Computed values

crystal & space group & theory & result \\
\hline
Ba5CmO6 & C2/m & DFT (r2SCAN) & orbital-resolved DOS at E$_{F}$ for Ba 5d (eV⁻¹ per Ba atom) 0.36; N_6d(E$_{F}$) of curium in states/(eV·Cm atom) 0.12; N_5f(E$_{F}$) of curium in states/(eV·Cm atom) 0.040; orbital-resolved DOS at E$_{F}$ for O 2p (eV⁻¹ per O atom) 0.015 \\
GeLaRh$_{6}$Sb$_{3}$ & No. 187 & DFT (r2SCAN) & orbital-resolved DOS at E$_{F}$ for La 5d (eV⁻¹ per La atom) 0.40; orbital-resolved DOS at E$_{F}$ for La 4f (eV⁻¹ per La atom) 0.059; orbital-resolved DOS at E$_{F}$ for Rh 4d (eV⁻¹ per Rh atom) 0.68; orbital-resolved DOS at E$_{F}$ for Ge 4s (eV⁻¹ per Ge atom) 0.011; orbital-resolved DOS at E$_{F}$ for Ge 4p (eV⁻¹ per Ge atom) 0.22; orbital-resolved DOS at E$_{F}$ for Sb 5s (eV⁻¹ per Sb atom) 0.035 \\
Tl-1201 (Ba$_{2}$CuO$_{5}$Tl) & - & DFT (r2SCAN) & orbital-resolved DOS at E$_{F}$ for Tl 6s (eV⁻¹ per Tl atom) 0.005; orbital-resolved DOS at E$_{F}$ for Tl 6p (eV⁻¹ per Tl atom) 0.021; orbital-resolved DOS at E$_{F}$ for Ba 5d (eV⁻¹ per Ba atom) 0.018; orbital-resolved DOS at E$_{F}$ for Cu 3d (eV⁻¹ per Cu atom) 0.36; orbital-resolved DOS at E$_{F}$ for O 2p (eV⁻¹ per O atom) 0.56 \\
AuYb & No. 62 & DFT (r2SCAN) & orbital-resolved DOS at E$_{F}$ for Yb 5d (eV⁻¹ per Yb atom) 0.48; orbital-resolved DOS at E$_{F}$ for Yb 4f (eV⁻¹ per Yb atom) 0.80; orbital-resolved DOS at E$_{F}$ for Au 5d (eV⁻¹ per Au atom) 0.040 \\
NiSbSn & No. 31 & DFT (r2SCAN) & orbital-resolved DOS at E$_{F}$ for Ni 3d (eV⁻¹ per Ni atom) 0.19; orbital-resolved DOS at E$_{F}$ for Sn 5s (eV⁻¹ per Sn atom) 0.033; orbital-resolved DOS at E$_{F}$ for Sn 5p (eV⁻¹ per Sn atom) 0.24; orbital-resolved DOS at E$_{F}$ for Sb 5s (eV⁻¹ per Sb atom) 0.027; orbital-resolved DOS at E$_{F}$ for Sb 5p (eV⁻¹ per Sb atom) 0.34 \\
In$_{5}$MgTe$_{8}$ & No. 5 & r2SCAN+rVV10 & orbital-resolved DOS at E$_{F}$ for In 5s (eV⁻¹ per In atom) 0.29; orbital-resolved DOS at E$_{F}$ for In 5p (eV⁻¹ per In atom) 0.072; orbital-resolved DOS at E$_{F}$ for Te 5s (eV⁻¹ per Te atom) 0.025; orbital-resolved DOS at E$_{F}$ for Te 5p (eV⁻¹ per Te atom) 0.22 \\
InRh$_{8}$Y$_{3}$ & No. 160 & DFT (r2SCAN) & orbital-resolved DOS at E$_{F}$ for Y 4d (eV⁻¹ per Y atom) 0.57; orbital-resolved DOS at E$_{F}$ for Rh 4d (eV⁻¹ per Rh atom) 0.92; orbital-resolved DOS at E$_{F}$ for In 5s (eV⁻¹ per In atom) 0.40; orbital-resolved DOS at E$_{F}$ for In 5p (eV⁻¹ per In atom) 0.25 \\
FeV$_{3}$Zr$_{2}$ & No. 194 & DFT (r2SCAN) & orbital-resolved DOS at E$_{F}$ for Zr 4d (eV⁻¹ per Zr atom) 0.53; orbital-resolved DOS at E$_{F}$ for V 3d (eV⁻¹ per V atom) 0.91; orbital-resolved DOS at E$_{F}$ for Fe 3d (eV⁻¹ per Fe atom) 0.31 \\